Q: What does r2SCAN give for Zr2Se (P4/nmm)?
A: The energy of formation is -0.98 eV per atom.

Task: estimate the r²SCAN+rVV10 result for Sc5Sn3 (P6_3/mcm).
Answer: shear modulus 58 GPa and Young's modulus 139 GPa

Task: estimate the r²SCAN+rVV10 result for CsTmMgS3 (Cmcm).
Answer: mean Bader charge (Cs) 0.83 e, mean Bader charge (Tm) 1.98 e, mean Bader charge (Mg) 1.66 e and mean Bader charge (S) -1.49 e

Q: What does r2SCAN give for Au2CoSn (F-43m) (remark: doubtful)?
A: The energy relative to the P4/mmm structure is -75.69 meV/atom.

Task: estimate the r2SCAN result for Ir3B2 (Fdd2).
Answer: colour CIELAB (L*) 77, colour CIELAB (a*) 1, colour CIELAB (b*) 4 and colour CIELAB (C*) 4

Q: What does r²SCAN+U+rVV10 give for Tl5Ti2Cl12 (C2)?
A: The energy above hull is 103 meV/atom, the density is 4.84 g/cm³ and the formation energy with spin-orbit coupling is -1.368 eV/atom.

Task: estimate the BEEF-vdW result for the Fe2Pt2Ni3 (001) surface (I4/mmm) (12.4 Å thick layer) (remark: doubtful: it includes the strain energy of another functional's geometry).
Answer: surface energy 2.48 J/m²

Task: estimate the r2SCAN result for La4AuO7 (C2/m).
Answer: interband ε2 (0.5 eV) 0.00, interband ε2 (0.75 eV) 0.00, interband ε2 (1 eV) 0.00, interband ε2 (1.25 eV) 0.00, interband ε2 (1.5 eV) 0.00 and interband ε2 (2 eV) 0.03

Q: What does r²SCAN+rVV10 give for Sr2P (R-3m)?
A: The absorption of a small sphere in water (400 to 700 nm) is 15 μm²/μm³ and the absorption of a small sphere in water (700 to 1350 nm) is 8.1 μm²/μm³.

Q: What does r²SCAN and HSE06 give for double perovskite Eu2HoTaO6?
A: The static permittivity is 23.9.

Task: estimate the r2SCAN result for ZrRu5Ga4 (P4/mmm).
Answer: reflectance (450 nm) 45 %, reflectance (550 nm) 45 %, reflectance (633 nm) 42 % and reflectance (650 nm) 40 %

Q: What does r2SCAN give for CaZnOSe (P6_3mc)?
A: The electron density of states mass is 0.23 m_e, the effective density of conduction states at 300 K is 2.9e+18 per cm³, the distance to the next conduction band is 0.76 eV, the hole mass is 0.84 m_e, the hole density of states mass is 1.7 m_e and the effective density of valence states at 300 K is 5.4e+19 per cm³.

Q: What does r2SCAN give for Li6NIBr2 (C2/m)?
A: The electron mass (at 3° from the normal to the bc plane) is 0.36 m_e, the electron mass (along b) is 0.41 m_e and the electron mass (at 3° from c) is 0.42 m_e.

Task: estimate the r2SCAN result for Ti8Si (I4/mmm).
Answer: volume 16.5 Å³ per atom

Q: What does HSE06 give for ordered In0.25Al0.75Te (P6_3mc)?
A: The computed least direct gap is 2.00 eV, the computed band gap with spin-orbit coupling is 1.28 eV and the computed least direct gap with spin-orbit coupling is 1.89 eV.

Q: What does r²SCAN+rVV10 give for RbMnAs (P4/nmm)?
A: The quadrupole coupling size (Mn) is 19.2 MHz, the highest NQR line (Mn) is 5.76 MHz, the field gradient Vzz (As) is 0.037 ×10²¹ V/m², the field gradient's asymmetry (As) is 0.00, the quadrupole coupling size (As) is 0.279 MHz and the highest NQR line (As) is 0.139 MHz.